Calculated properties

Compound & Symmetry & Functional & Imaginary part of the dielectric constant due to interband transitions at 0.5 eV & Imaginary part of the dielectric constant due to interband transitions at 0.75 eV & Imaginary part of the dielectric constant due to interband transitions at 1 eV & Imaginary part of the dielectric constant due to interband transitions at 1.25 eV & Imaginary part of the dielectric constant due to interband transitions at 1.5 eV & Imaginary part of the dielectric constant due to interband transitions at 2 eV \\
\hline
AuPd$_2$Ac$_2$ & Cmmm & r2SCAN meta-GGA & 55 & 41 & 25 & 20 & 18 & 12 \\